Simulation summary

SnTi3O8 (space group P3m1) was studied in rigid-ion Morse (force field), where its unit cell volume (Z = 1) equals 295.4 Å³ and its volume per atom equals 24.62 Å³.
Within r2SCAN+D3(BJ), Y2In2Se5S (space group Cm) is found to have a unit cell volume of 562.4 Å³, a number of atoms in the cell of 20 and a volume per atom of 28.12 Å³.
bismuth oxide (Bi2O3) (space group P-3m1) was studied in r2SCAN, where its unit cell volume equals 76.60 Å³, its number of formula units Z equals 1 and its volume per atom equals 15.32 Å³.
La2TeF4 (space group R-3m) was studied in r2SCAN, where its unit cell volume (hexagonal axes, Z = 3) equals 380.1 Å³ and its volume per atom equals 18.10 Å³.
Within PBEsol, the sodium lutetium rhodium antimonide NaLuRhSb (space group P-43m) is found to have a unit cell volume of 324.8 Å³ and a number of formula units Z of 4.
Within PBEsol, PuRu intermetallic (space group Pm-3m) (remark: doubtful) is found to have a unit cell volume of 36.66 Å³ and a number of atoms in the cell of 2.
Within GFN1-xTB (tight binding), Bi3SbTe6 (space group R3m) is found to have a unit cell volume (hexagonal axes, 30 atoms) of 907.7 Å³ and a volume per atom of 30.26 Å³.
Within SevenNet-l3i5+D3(BJ) (machine-learned potential), the scandium titanium tantalum oxide ScTi2TaO8 (space group I-4) is found to have a unit cell volume of 247.6 Å³, a number of atoms in the cell of 24 and a volume per atom of 10.32 Å³.
the magnesium tin phosphide Mg4SnP4 (space group P-43m) was studied in r2SCAN, where its unit cell volume (Z = 1) equals 207.9 Å³.
Within PBEsol, NaMgBi intermetallic (space group P4/nmm) is found to have a unit cell volume (6 atoms) of 170.9 Å³ and a volume per atom of 28.48 Å³.
Within PET-OMat-S (machine-learned potential), Fe3Au (space group Pm-3m) is found to have a unit cell volume (4 atoms) of 53.59 Å³.
Within r2SCAN+U, Tl2NiGeO5 (space group P-1) is found to have a unit cell volume (36 atoms) of 549.4 Å³.